Computed values

Task: estimate the r2SCAN + spin-orbit coupling result for AgCu2Cl6 (P-1, triclinic).
Answer: spin magnetisation 0.18 T

Task: estimate the r²SCAN result for ordered Hf0.5Zr0.5CuSn2 (P4mm, tetragonal) (remark: metallic, and in good metals electrons carry most of the heat).
Answer: ratio of bulk modulus to shear modulus 2.27, longitudinal wave speed cL 4.24 km/s, shear wave velocity 2.24 km/s, Debye velocity 2.50 km/s, Debye temperature TD 275 K and minimum lattice thermal conductivity 0.66 W/(m K)

Q: What does r²SCAN give for Cu8Ge3 (C2/m, monoclinic)?
A: The C11 is 215 GPa, the C12 is 113 GPa, the C13 is 103 GPa, the C22 is 185 GPa, the C23 is 111 GPa and the C33 is 178 GPa.

Task: estimate the r²SCAN result for Ag9ZnIn2 (P4/mmm, tetragonal).
Answer: free-carrier plasma energy without interband screening 7.62 eV, lowest unscreened intraband plasma energy over electric-field directions 6.84 eV, localised surface plasmon Q factor (−ε1/ε2) for 633 nm light 2.8, fraction of incident sunlight absorbed by an opaque specimen 15 %, VLT (10 nm film) 37 % and width of the energy range where the principal components of Re ε differ in sign 0.00 eV